First-principles data

formula	symmetry	case	functional	remark	result
zirconium tungsten oxide (ZrWO4)	Pc	-	PET-OMat-S (machine-learned potential)	-	bulk elastic modulus 212 GPa
Ag4TeSe2	P1	-	r2SCAN meta-GGA	-	B/G ratio 3.99; longitudinal wave velocity 2.70 km s⁻¹; S-wave velocity V_S 1.17 km s⁻¹; mean sound speed 1.32 km s⁻¹; T_Debye 137 K; κ_L,min 0.34 W m⁻¹ K⁻¹
YSi3N5	P212121	Mg on Y's site	HSE06 hybrid DFT	further charges may be stable	(0/-) thermodynamic transition level above the valence band edge 1.01 eV; (0/-) thermodynamic transition level below the conduction band edge 4.14 eV
β-SrCN2	-	nitrogen-site vacancy	r²SCAN with HSE06 band edges	-	E_ZPL (hole capture, initial charge 0) 3.57 eV; lattice relaxation energy for hole capture by the 0 charge state 1.14 eV; mean energy of the phonons coupled to hole capture by a centre of charge 0 112 meV; classical barrier for nonradiative hole capture in charge state 0 1.30 eV; photoluminescence peak energy for radiative recombination of a valence-band hole with the defect in charge state 0 2.43 eV; spectral width of the emission at room temperature (h⁺ capture, initial q = 0) 0.85 eV